DFT results

## V11FeB8 (P2/m)
r2SCAN results
field gradient Vzz (Fe): 0.96 ×10²¹ V/m²
field gradient's asymmetry (Fe): 0.27